Simulation summary

When monoclinic Mo2 Rh1 Ti8 in #12 is calculated with r2SCAN meta-GGA, the energy above hull is 31 meV/atom, the cohesive energy is 5.12 eV/atom, the states at Fermi level is 0.98 per eV per atom, the unenhanced Sommerfeld coefficient is 25.4 mJ/(mol K²) and the density is 6.33 g/cm³.
When orthorhombic Ga5 Ni2 Y1 in #71 is calculated with r2SCAN meta-GGA, the energy above hull is 49 meV/atom, the cohesive energy is 3.96 eV/atom, the states at Fermi level is 0.28 per eV per atom, the unenhanced Sommerfeld coefficient is 5.36 mJ/(mol K²) and the density is 7.22 g/cm³.